{"compound": "CsSbS₆", "space_group": "P2₁/c", "method": "r2SCAN+rVV10", "gap slope with pressure [meV/GPa]": -186, "computed gap slope with log volume [eV]": 2.73, "hydrostatic bulk modulus [GPa]": 14.7}
{"compound": "Mg₂CdSeS₂", "space_group": "Cmc2₁", "method": "r2SCAN+rVV10", "gap slope with pressure [meV/GPa]": 68.8, "computed gap slope with log volume [eV]": -4.00, "computed least direct gap slope with log volume [eV]": -4.00, "hydrostatic bulk modulus [GPa]": 58.1}